Within PET-OMat-S (machine-learned potential), GeSi₃Sn (R3m, No. 160) is found to have a unit cell volume (hexagonal axes) of 717.2 Å³ and a number of atoms in the cell of 30.
H₃MnNa (Pm3̄m, No. 221) was studied in r²SCAN, where its volume of the unit cell equals 49.30 Å³ and its number of atoms in the cell equals 5.
La₂MoO₁₂Te₃ (Pnma, No. 62) was studied in r2SCAN+D4, where its unit cell volume (Z = 4) equals 1105 Å³.
D0a NbNi₃ was studied in GGA-PBEsol, where its unit cell volume (Z = 2) equals 95.02 Å³.
SbS2 (C2/m) was studied in DFT-LDA, where its unit-cell volume equals 257.8 Å³ and its number of formula units Z equals 4.
Within vdW-DF2, hcp Mg is found to have a unit-cell volume of 45.58 Å³ and a number of atoms in the cell of 2.
HfCrAs (P-62m) was studied in r²SCAN, where its volume of the conventional unit cell (Z = 3) equals 138.2 Å³.
C₂Hf₂NNb (Imm2, No. 44) was studied in r2SCAN+SOC, where its unit cell volume (12 atoms) equals 141.6 Å³.
Sr4SnO5 (P-1) was studied in r²SCAN, where its conventional cell volume equals 348.4 Å³ and its number of formula units Z equals 2.
Within r²SCAN, Cu3Cr4Te8 (Imm2) is found to have a volume of the conventional unit cell of 729.3 Å³ and a number of formula units Z of 2.
Co₂Ni₃Pt₂ (R3m, No. 160) was studied in GGA-PBEsol, where its unit-cell volume (hexagonal axes) equals 253.4 Å³, its number of atoms in the cell equals 21 and its volume per atom equals 12.07 Å³.
As₂Co₂K (I4/mmm, No. 139) was studied in SG4, where its cell volume V (10 atoms) equals 186.0 Å³.